## Bi<sub>3</sub>Ge<sub>5</sub>BTeO<sub>18</sub> in #1
r²SCANh results
total spin moment: 0.00 μB per formula unit

## intermetallic VSc in #221
PBEsol results
remark: not the ground state
total spin moment: 3.31 μB per formula unit

## Mn3Sn2 in Pnma
PBEsol results
total spin moment: 6.58 μB per formula unit

## Ta<sub>3</sub>VO<sub>8</sub> (tantalum vanadium oxide) in #65
vdW-DF-C09 results
remark: other calculations of this phase find no net moment
total spin moment: 3.13 μB per formula unit

## intermetallic Hf<sub>2</sub>Re<sub>3</sub>Rh in #194
r2SCAN results
total spin moment: 0.00 μB per formula unit

## intermetallic PtNi<sub>2</sub> in #11
r2SCAN results
total spin moment: 2.00 μB per formula unit

## intermetallic NbMnRuZn in #216
r2SCAN results
total spin moment: 0.00 μB per formula unit

## NaHgSb in P63mc
r2SCAN results
total spin moment: 0.00 μB per formula unit

## intermetallic Ca<sub>13</sub>Ni<sub>2</sub>Pb<sub>2</sub> in #139
r2SCAN results
total spin moment: 0.00 μB per formula unit

## V6WO12 in R-3
r2SCAN results
total spin moment: 0.00 μB per formula unit

## CsKAgF6 in C2
r2SCAN results
total spin moment: 1.00 μB per formula unit

## LaRh<sub>2</sub>Ge<sub>2</sub> (lanthanum rhodium germanide) in #139
r2SCAN results
total spin moment: 0.00 μB per formula unit